Within r2SCAN+U+rVV10, CrMn5O12 [C2/m] (T/K = 600) is found to have a κ-weighted median phonon group velocity for transport along the most conductive direction of 4.5 km/s and a median relaxation time τ of the heat carriers in the direction of maximum thermal conductivity of 3.8 ps.
Ta2CuO6 [P-1] (T/K = 300) was studied in r2SCAN, where its median heat-carrier speed in the least thermally conductive direction equals 1.5 km/s and its median lifetime of phonons carrying heat along the worst-conducting direction equals 10 ps.